{"formula": "ScZr5Ga3", "sg": "P63/mcm", "xc": "r2SCAN meta-GGA", "shear elastic modulus [GPa]": 56.3, "modulus of elasticity in tension [GPa]": 143, "transverse contraction ratio": 0.27, "density [g cm⁻³]": 6.55, "bulk modulus −V(∂P/∂V) [GPa]": 106, "A_U": 0.25}
{"formula": "CaCo₂SiP", "sg": "I4mm", "xc": "r2SCAN meta-GGA", "shear elastic modulus [GPa]": 88.9, "modulus of elasticity in tension [GPa]": 211, "transverse contraction ratio": 0.18, "density [g cm⁻³]": 5.04, "bulk modulus −V(∂P/∂V) [GPa]": 110, "A_U": 0.34}
{"formula": "Mn₃FeGe₂", "sg": "Ibam", "xc": "r2SCAN meta-GGA", "shear elastic modulus [GPa]": 30, "modulus of elasticity in tension [GPa]": 81}
{"formula": "Pt2Mo-type VNi₂", "xc": "r2SCAN meta-GGA", "shear elastic modulus [GPa]": 95, "modulus of elasticity in tension [GPa]": 250}
{"formula": "DyRh₂Ge₂", "sg": "I4/mmm", "xc": "r2SCAN meta-GGA", "shear elastic modulus [GPa]": 71.7, "modulus of elasticity in tension [GPa]": 185, "transverse contraction ratio": 0.29, "density [g cm⁻³]": 9.85, "bulk modulus −V(∂P/∂V) [GPa]": 148, "A_U": 0.19}
{"formula": "Nb₅N₆", "sg": "P6₃/mcm", "xc": "r2SCAN meta-GGA", "shear elastic modulus [GPa]": 165, "modulus of elasticity in tension [GPa]": 416}
{"formula": "SrYCoO₄", "sg": "I4mm", "xc": "r2SCAN+U", "shear elastic modulus [GPa]": 107, "modulus of elasticity in tension [GPa]": 266, "transverse contraction ratio": 0.24, "density [g cm⁻³]": 5.99, "bulk modulus −V(∂P/∂V) [GPa]": 171, "A_U": 0.26}
{"formula": "KHgAs", "sg": "P6₃/mmc", "xc": "r2SCAN+rVV10", "shear elastic modulus [GPa]": 19.9, "modulus of elasticity in tension [GPa]": 49.3, "transverse contraction ratio": 0.24, "density [g cm⁻³]": 6.01, "bulk modulus −V(∂P/∂V) [GPa]": 25.4, "A_U": 1.3}
{"formula": "YNi₅", "sg": "P6/mmm", "measured": "density 7.76 g/cm³ (CaCu5 type, X-ray density from lattice constants)", "xc": "r2SCAN meta-GGA", "shear elastic modulus [GPa]": 78.5, "modulus of elasticity in tension [GPa]": 203, "transverse contraction ratio": 0.29, "density [g cm⁻³]": 7.99, "bulk modulus −V(∂P/∂V) [GPa]": 164, "A_U": 0.11}
{"formula": "Dy₇ScMo₆O₃₀", "sg": "R-3", "case": "no spin", "xc": "r2SCAN+U", "shear elastic modulus [GPa]": 62.5, "modulus of elasticity in tension [GPa]": 165}
{"formula": "K₂NaAlSb₂", "sg": "Ibam", "xc": "r2SCAN+rVV10", "shear elastic modulus [GPa]": 13.0, "modulus of elasticity in tension [GPa]": 32.7, "transverse contraction ratio": 0.26, "density [g cm⁻³]": 3.23, "bulk modulus −V(∂P/∂V) [GPa]": 22.3, "A_U": 0.45}
{"formula": "Sr₂Ca₆Rh", "sg": "Fm-3m", "xc": "r2SCAN meta-GGA", "shear elastic modulus [GPa]": 8.9, "modulus of elasticity in tension [GPa]": 22.7, "transverse contraction ratio": 0.28, "density [g cm⁻³]": 2.32, "bulk modulus −V(∂P/∂V) [GPa]": 16.9, "A_U": 1.2}